First-principles data

We ran r2SCAN on calcium magnesium silicide (space group Pnma) and found that its ΔE for loss of Mg(s) is 0.29 eV per Mg atom and its mass of magnesium liberated in step 1 relative to initial sample mass is 26.3 %.